First-principles data

Formula	Space group	Case	Theory	Remark	Result
Nb₂B₃	Cmcm	temperature: 300 K	DFT (r2SCAN)	-	cubic forces at classical thermal displacements percent of harmonic 12; four phonon percent of heat carrying phonons scattering 3; tunnelling percent of conductivity 0.00
KCe(NH₂)₄	C2/c	-	DFT (r2SCAN)	-	field gradient Vzz (K) 1.65 ×10²¹ V/m²; field gradient's asymmetry (K) 0.55; quadrupole coupling size (K) 2.41 MHz; highest NQR line (K) 1.26 MHz
Ba₂ZrMnO₆	Fm3̄m	-	PET-OMat-S (machine-learned potential)	not the ground state	volume 13.6 Å³/atom
HgMn(SeO₄)₂	C2/m	-	r²SCAN+U	-	mean Bader basin volume (Hg) 19.2 Å³; mean Bader basin volume (Mn) 9.9 Å³; mean Bader basin volume (Se) 8.6 Å³; mean Bader basin volume (O) 15.7 Å³
PdSe₂O₅	C2/c	interstitial Li atom, in equilibrium with the competing phases the host would decompose into	r²SCAN+rVV10 with HSE06 band edges	further charges may be stable	formation energy with Fermi level at valence band top (charge +1) 0.11 eV; formation energy with Fermi level at valence band top (charge 0) 2.04 eV
Ba2CrWO6	I4/mmm	at 300 K	r²SCAN+U	-	frequency below which heat is carried (50%) 75 cm-1; frequency below which heat is carried (90%) 309 cm-1
Ba5Mg4Ag4	I4/m	-	DFT (r2SCAN)	-	elastic constant (C11) 34.7 GPa; elastic constant (C12) 19.4 GPa; elastic constant (C13) 20.4 GPa; elastic constant (C33) 38.7 GPa; elastic constant (C44) 10.4 GPa; elastic constant (C66) 12.2 GPa
Co₃AlSi₅	C2/c	-	DFT (r2SCAN)	-	wavelength (dip in reflectance) 490 nm; reflectance (dip in reflectance) 29 %
Cd₃Se₂Te	P3m1	biaxial ε_∥ = +3%, (0001) plane	hybrid DFT (HSE06)	-	lattice constant a 4.578 Å; lattice constant c 21.25 Å; density 5.362 g/cm³; mean distance to the nearest neighbour 2.708 Å; shortest distance from Cd to its first shell of neighbours 2.670 Å; longest distance from Cd to its first shell of neighbours 2.856 Å
RbIrS₂	P3̄m1	-	DFT (r2SCAN)	-	mean electron mass 0.45 m_e
WTeI	F4̄3m	-	r²SCAN+rVV10	-	volume 27.0 Å³/atom
GaAs/In0.1875Ga0.8125As0.0625P0.9375 on GaAs(001)	-	-	HSE06+SOC	-	electron barrier from the first layer into the second 0.221 eV; hole barrier from the first layer into the second 0.315 eV; calculated first layer's gap 1.304 eV; calculated second layer's gap 1.841 eV